Simulation summary

GGA-PBEsol run on SrCu2Sb2 in P-3m1, no. 164 finished: c-axis resistivity–mean free path product = 21.69 10⁻¹⁶ Ω m²
r²SCAN run on TaNbN2 in P4/mmm finished: c-axis resistivity–mean free path product = 5.164 10⁻¹⁶ Ω m²
r²SCAN run on ordered Ta0.5Nb0.5Ag in P4/mmm, no. 123 finished: c-axis resistivity–mean free path product = 13.04 10⁻¹⁶ Ω m²
GGA-PBEsol run on AlCu in P4/mmm finished: c-axis resistivity–mean free path product = 6.966 10⁻¹⁶ Ω m²
optB86b-vdW run on CsCl-type IrAl, (001) in-plane biaxial strain of -1.5% finished: c-axis resistivity–mean free path product = 10.36 10⁻¹⁶ Ω m², strain energy per atom = 5.130 meV atom⁻¹, ⟨σ∥⟩ (tension positive) = -3.586 GPa
r²SCAN run on L12 ScGa3 in Pm-3m, -1.5% biaxial strain in the (111) plane finished: c-axis resistivity–mean free path product = 8.684 10⁻¹⁶ Ω m², strain energy per atom = 3.925 meV atom⁻¹, ⟨σ∥⟩ (tension positive) = -2.397 GPa
GGA-PBEsol run on Ta2Si in I4/mcm, no. 140 finished: c-axis resistivity–mean free path product = 15.89 10⁻¹⁶ Ω m²
GGA-PBEsol run on D022 TaAl3, under an applied pressure of 3 GPa finished: c-axis resistivity–mean free path product = 42.79 10⁻¹⁶ Ω m², average band velocity magnitude at EF = 3.560 10⁵ m/s
GGA-PBEsol run on Be in P6_3/mmc, no. 194 finished: c-axis resistivity–mean free path product = 25.62 10⁻¹⁶ Ω m²
optB88-vdW run on AlAg in P4/mmm finished: c-axis resistivity–mean free path product = 7.954 10⁻¹⁶ Ω m²
GGA-PBEsol run on Nb2C in P-3m1 finished: c-axis resistivity–mean free path product = 19.56 10⁻¹⁶ Ω m²
GGA-PBEsol run on TiMoGe4 in P4/mmm, no. 123 finished: c-axis resistivity–mean free path product = 21.45 10⁻¹⁶ Ω m²
r²SCAN run on delta-WC finished: c-axis resistivity–mean free path product = 31.98 10⁻¹⁶ Ω m²
GGA-PBEsol run on CaRu2P2 in I4/mmm, no. 139 finished: c-axis resistivity–mean free path product = 13.32 10⁻¹⁶ Ω m²
LDA run on cubic ReO3 in Pm-3m, no. 221, (111) in-plane biaxial strain of -1% finished: c-axis resistivity–mean free path product = 12.65 10⁻¹⁶ Ω m², strain energy per atom = 2.532 meV atom⁻¹, ⟨σ∥⟩ (tension positive) = -3.151 GPa
r²SCAN run on D022 TaGa3, +2.4% (001) biaxial strain, out-of-plane dimension fixed finished: c-axis resistivity–mean free path product = 38.66 10⁻¹⁶ Ω m², strain energy per atom = 19.37 meV atom⁻¹, ⟨σ∥⟩ (tension positive) = 7.772 GPa